Compound & Symmetry & Method & Result \\
\hline
Os2IrP6 & Pnnm & r2SCAN meta-GGA & cell volume (Z = 2) 269.1 Å³ \\
HgZnSn₂Bi₄ & #82 & DFT-LDA & cell volume 552.5 Å³; number of formula units Z 2 \\